DFT results

When Hf5As5O2 (C2/m) is calculated with SevenNet-0 (machine-learned potential), the volume of the unit cell (24 atoms) is 423.8 Å³.
We ran PET-OMat-S (machine-learned potential) on In2AlSe4 (I-4) and found that its volume of the unit cell (Z = 2) is 427.3 Å³.
When Ta2VMn3 (P6_3/mmc) is calculated with GAM (remark: doubtful), the volume of the unit cell is 169.5 Å³ and the number of atoms in the cell is 12.
When ordered SrZr0.5Ti0.5N2 (P4mm) is calculated with SevenNet-l3i5 (machine-learned potential), the volume of the unit cell is 128.3 Å³ and the number of atoms in the cell is 8.
When B1 SrS is calculated with LDA, the volume of the unit cell is 205.7 Å³ and the number of atoms in the cell is 8.
We ran r²SCAN on CoGa2Al (Cmmm) and found that its volume of the unit cell is 124.2 Å³ and its number of atoms in the cell is 8.
We ran SevenNet-0 (machine-learned potential) on EuPd2Sn2 (P4/nmm) and found that its volume of the unit cell is 234.1 Å³, its number of formula units Z is 2 and its volume per atom is 23.41 Å³.
We ran r²SCAN on SrZrSi2O7 (C2) and found that its volume of the unit cell (Z = 2) is 284.1 Å³.